Simulation summary

## orthorhombic TaPaO5 (space group Pma2, orthorhombic)
r2SCAN meta-GGA results
volume of the conventional unit cell (Z = 2): 200.6 Å³

## Sr2HfSnO6 (space group I4/m)
DFT-LDA results
volume of the conventional unit cell (Z = 2): 260.9 Å³
volume per atom: 13.04 Å³

## trigonal Pb3SeTe2 (space group P-3m1, trigonal)
SCAN results
volume of the conventional unit cell: 194.9 Å³
number of atoms in the cell: 6
volume per atom: 32.49 Å³

## tetragonal CuTlBr2F (space group P4/mmm, tetragonal)
r2SCAN meta-GGA results
volume of the conventional unit cell (Z = 1): 110.7 Å³

## cubic Zr3YO3N3 (space group I2_13, cubic)
r2SCAN meta-GGA results
volume of the conventional unit cell: 1080 Å³
number of formula units Z: 8
volume per atom: 13.50 Å³

## orthorhombic Ga2Co3B2 (space group Cmmm, orthorhombic)
HSE06 hybrid DFT results
volume of the conventional unit cell: 135.0 Å³
number of formula units Z: 2

## monoclinic Pb2HgCl4 (space group C2/m, monoclinic)
DFT (PBEsol) results
volume of the conventional unit cell: 482.5 Å³
number of formula units Z: 2

## cubic Ga4As3P (space group P-43m, cubic)
DFT (PBEsol) results
volume of the conventional unit cell: 176.0 Å³
number of formula units Z: 1
volume per atom: 22.00 Å³

## trigonal lithium indium telluride (LiInTe2) (space group P-3m1, trigonal)
GAM results
volume of the conventional unit cell (Z = 1): 120.9 Å³

## NaSr2TlCl6 (space group R3)
vdW-DF2 results
volume of the conventional unit cell (hexagonal axes, Z = 3): 989.8 Å³

## orthorhombic yttrium sesquitelluride (Y2Te3) (space group Fddd, orthorhombic)
SOGGA11 results
volume of the conventional unit cell: 2938 Å³
number of formula units Z: 16

## tetragonal cesium strontium bromide (CsSrBr3) (space group P4/mbm, tetragonal)
HSE06 hybrid DFT results
volume of the conventional unit cell (10 atoms): 418.4 Å³
volume per atom: 41.84 Å³

## tetragonal LiSbTe2 (space group P4mm, tetragonal)
B3LYP results
volume of the conventional unit cell: 127.6 Å³
number of atoms in the cell: 4

## Cs2O (space group Pnma)
r2SCAN meta-GGA results
volume of the conventional unit cell (Z = 4): 372.0 Å³

## orthorhombic Ga3Pt3BC (space group Amm2, orthorhombic)
PET-OMat-S (machine-learned potential) results
volume of the conventional unit cell: 250.2 Å³
number of formula units Z: 2

## Sr4BiAs (space group Cmcm)
HSE06 hybrid DFT results
volume of the conventional unit cell (24 atoms): 874.9 Å³
volume per atom: 36.46 Å³

## cubic sodium (Na) (space group Im-3m, cubic)
DFT-LDA results
volume of the conventional unit cell (2 atoms): 69.65 Å³

## orthorhombic NiV4Ta (space group Cmmm, orthorhombic)
r2SCAN meta-GGA results
volume of the conventional unit cell: 163.3 Å³
number of atoms in the cell: 12

## orthorhombic Zn2La3Si (space group Cmmm, orthorhombic)
HSE06 hybrid DFT results
volume of the conventional unit cell: 317.1 Å³
number of atoms in the cell: 12

## Tl-2212 (Tl2212)
r2SCAN meta-GGA results
volume of the conventional unit cell: 459.9 Å³
number of atoms in the cell: 30
volume per atom: 15.33 Å³

## orthorhombic Ga2Ni3Ge (space group Pnma, orthorhombic)
r2SCAN meta-GGA results
volume of the conventional unit cell (Z = 8): 632.2 Å³
volume per atom: 13.17 Å³

## tetragonal Al2Ru5Ta2Ti (space group P4/mmm, tetragonal)
DFT (PBEsol) results
volume of the conventional unit cell: 143.6 Å³
number of formula units Z: 1
volume per atom: 14.36 Å³

## CSi3 (space group R3m)
GFN1-xTB (tight binding) results
volume of the conventional unit cell (hexagonal axes, Z = 3): 195.2 Å³

## SrLa2O4 (space group Cmcm)
r2SCAN meta-GGA results
volume of the conventional unit cell: 487.2 Å³
number of atoms in the cell: 28